SnSiS<sub>3</sub> (P2<sub>1</sub>/c, No. 14), at 300 K
functional: r2SCAN+rVV10
a-axis lattice thermal conductivity: 0.78 W/(m·K)
lattice thermal conductivity along [010]: 0.97 W/(m·K)
c-axis lattice thermal conductivity: 2.3 W/(m·K)

CaMn<sub>2</sub>As<sub>2</sub> (P-3m1, No. 164), at 300 K
functional: r2SCAN
lattice thermal conductivity κ<sub>L</sub>: 7.0 W/(m·K)
isotope-pure lattice thermal conductivity (LTC): 7.0 W/(m·K)
lattice contribution to the thermal conductivity with 100 nm grains: 4.7 W/(m·K)
lattice thermal diffusivity α<sub>L</sub>: 3.8 mm²/s
isochoric heat capacity Cv: 1.82 MJ/(m³ K)
mode-heat-capacity-weighted average anharmonic linewidth as a percentage of frequency: 0.84